Simulation summary

Ni2Ru3Ir6 (space group #2) by DFT (r2SCAN) → energy above hull (E_hull) 58 meV/atom, E_coh 6.43 eV atom⁻¹, total DOS at the Fermi energy 1.03 per eV per atom, band-structure Sommerfeld coefficient γ_band 26.7 mJ/(mol K²), theoretical density 17.68 g/cm³, ΔEf with SOC 0.009 eV atom⁻¹
In2CoSn (space group #216) by PBEsol+DMFT → Sommerfeld parameter γ 73.84 mJ/(mol K²)
EuAg4In8 (space group #139) by DFT (r2SCAN) → energy above hull (E_hull) 27 meV/atom, E_coh 2.71 eV atom⁻¹, total DOS at the Fermi energy 0.31 per eV per atom, band-structure Sommerfeld coefficient γ_band 9.5 mJ/(mol K²), theoretical density 8.44 g/cm³
Ir4CoAl5 (110) surface (space group #123), thickness t = 4.2 Å by PBEsol+DMFT → Sommerfeld parameter γ 40.38 mJ/(mol K²)
ScNi5Si2 (space group #71) by DFT (r2SCAN) → energy above hull (E_hull) 75 meV/atom, E_coh 5.15 eV atom⁻¹, total DOS at the Fermi energy 0.49 per eV per atom, band-structure Sommerfeld coefficient γ_band 9.20 mJ/(mol K²), theoretical density 6.58 g/cm³
antifluorite K2Te by r²SCAN+rVV10 → vibrational entropy S_vib at T = 50 K 27.3 J/(mol K), vibrational entropy S_vib at T = 100 K 65.1 J/(mol K), vibrational entropy S_vib at T = 200 K 112.8 J/(mol K), vibrational entropy S_vib at T = 298 K 141.9 J/(mol K), vibrational entropy S_vib at T = 600 K 193.8 J/(mol K), vibrational entropy S_vib at T = 1000 K 231.9 J/(mol K)
MgMnSiO5 (space group #2) by r²SCAN+U → Cv (T = 50 K) 10.4 J/(mol K), Cv (T = 100 K) 40.0 J/(mol K), Cv (T = 200 K) 96.8 J/(mol K), Cv (T = 298 K) 132.8 J/(mol K), Cv (T = 600 K) 176.0 J/(mol K), Cv (T = 1000 K) 190.4 J/(mol K)
NiV2Se6 (space group #12), atomically thin sheet, 1L by PBEsol+DMFT → Sommerfeld parameter γ 6.984 mJ/(mol K²)
GaVO4 (space group #63) by DFT (r2SCAN) → vibrational entropy S_vib at T = 50 K 4.2 J/(mol K), vibrational entropy S_vib at T = 100 K 19.8 J/(mol K), vibrational entropy S_vib at T = 200 K 61.8 J/(mol K), vibrational entropy S_vib at T = 298 K 100.2 J/(mol K), vibrational entropy S_vib at T = 600 K 186.0 J/(mol K), vibrational entropy S_vib at T = 1000 K 257.4 J/(mol K)
Ba2MgZn4Si3 (space group P-4m2) by DFT (r2SCAN) → energy above hull (E_hull) 72 meV/atom, E_coh 2.86 eV atom⁻¹, total DOS at the Fermi energy 0.26 per eV per atom, band-structure Sommerfeld coefficient γ_band 6.1 mJ/(mol K²), theoretical density 5.01 g/cm³
ZrCoIrAl (space group #216) by DFT (r2SCAN) → energy above hull (E_hull) 0.0 meV/atom, E_coh 6.10 eV atom⁻¹, total DOS at the Fermi energy 0.29 per eV per atom, band-structure Sommerfeld coefficient γ_band 2.68 mJ/(mol K²), theoretical density 10.14 g/cm³, ΔEf with SOC -0.807 eV atom⁻¹
Ti3ZnN (space group Cmcm) by PBEsol+DMFT at 600 K with a fixed double counting → minimum of the magnetic-ion character at the VBM and at the CBM (DMFT, 0 if gapless or if the gap is set by a wide band) 0.00 %, electronic heat capacity coefficient by DMFT 11.0 mJ/(mol K²)
PdCu4Si (space group #12) by DFT (r2SCAN) → energy above hull (E_hull) 64 meV/atom, E_coh 4.20 eV atom⁻¹, total DOS at the Fermi energy 0.33 per eV per atom, band-structure Sommerfeld coefficient γ_band 4.62 mJ/(mol K²), theoretical density 8.82 g/cm³
Ta2Nb (space group #139) by DFT (r2SCAN) → energy above hull (E_hull) 8 meV/atom, E_coh 7.45 eV atom⁻¹, total DOS at the Fermi energy 1.30 per eV per atom, band-structure Sommerfeld coefficient γ_band 9.21 mJ/(mol K²), theoretical density 13.96 g/cm³, ΔEf with SOC -0.002 eV atom⁻¹
wurtzite BP (space group P63mc) by DFT (r2SCAN) → Cv (T = 50 K) 0.6 J/(mol K), Cv (T = 100 K) 5.4 J/(mol K), Cv (T = 200 K) 18.6 J/(mol K), Cv (T = 298 K) 29.0 J/(mol K), Cv (T = 600 K) 42.6 J/(mol K), Cv (T = 1000 K) 47.0 J/(mol K); vs measured: BP (cubic, F-43m): heat capacity = 29.6 J/(mol K)
LaRhSn (space group P-62m) by Eliashberg theory (on r²SCAN's linear response, with PBEsol's spin-orbit correction) → electronic heat capacity coefficient calculated with r2SCAN, after any correction for spin-orbit interaction 13.72 mJ/(mol K²), Tc (anisotropic Eliashberg, r2SCAN, any SOC correction included) 7.2 K, λep (r2SCAN, with any SOC correction) 0.95, isotropic Eliashberg Tc (r2SCAN, SOC-corrected where applicable) 6.6 K, relative spread of the superconducting gap over the Fermi surface (r2SCAN, with any SOC correction) 29 %, clean-limit London penetration depth (r2SCAN, with any spin-orbit correction) 105 nm; vs measured: Sommerfeld coefficient = 8.79 mJ/(mol K²) (ZrNiAl type, single crystal, fit over 2-15 K, specific heat)